Simulation summary

We ran r2SCAN+rVV10 on AlAs3In2 [Imm2, orthorhombic] and found that its magnetic moment is 0.00 μB/formula unit.